{"formula": "rhombohedral LaAlO3", "sg": "No. 167", "case": "partner: Ni(111)", "xc": "DFT (r2SCAN)", "adhesion work on the Ni(111) surface (r2SCAN meta-GGA) [J m-2]": 0.93}